With DFT (r2SCAN), we obtain for SnAs3 [Pmm2] a plasma frequency of 6.00 eV, a rms Fermi velocity of 10.1 ×10⁵ m/s, a resistivity times mean free path of 15.1 ×10⁻¹⁶ Ω m², a lowest plasma frequency of 3.48 eV, a highest plasma frequency of 8.92 eV and a resistivity times mean free path along best axis of 7.61 ×10⁻¹⁶ Ω m².
With r2SCAN+rVV10, we obtain for Li2AgAlAs2 [P42/nnm] a magnetic moment of 0.00 μB/atom.
With DFT (r2SCAN), we obtain for Li2MgHgF8 [Cmmm, no. 65] an electron density of states mass of 4.8 m_e, an effective density of conduction states at 300 K of 2.7e+20 per cm³, a distance to the next conduction band of its spin of 0.55 eV, a hole mass of 3.5 m_e, a hole density of states mass of 6.7 m_e and an effective density of valence states at 300 K of 4.4e+20 per cm³.
Calculations on TaNbVW [F-43m, no. 216] with DFT (r2SCAN) yield a unscreened plasma energy of free electrons of 5.03 eV, a lowest plasmon of 14.93 eV, a sunlight absorbed by an opaque piece of 37 %, a daylight through a 10 nm film of 21 % and a mean interband ε2 from 800 to 2500 nm of 48.